## triclinic O7PdY4 in P-1
DFT-r2SCAN results
closest Pd–O contact distance: 2.02 Å
closest Y–O contact distance: 2.22 Å

## hexagonal B2Pd3 in P63/mmc
DFT-r2SCAN results
total magnetic moment per atom: 0.00 μB/atom